First-principles data

With PBEsol+Gutzwiller, we obtain for layered perovskite Sr2RuO4 (I4/mmm) (bands: pbesol) a mass enhancement in the Gutzwiller approximation of 1.11, an electronic specific heat coefficient per formula unit (Gutzwiller approximation) of 10.8 mJ/(mol K²) and a r.m.s. on-site magnetic moment per Cartesian component at the largest-moment site (Gutzwiller method) of 1.545 μB. Measurements on it find a Sommerfeld coefficient of 38.01 mJ/(mol K²) (K2NiF4 type).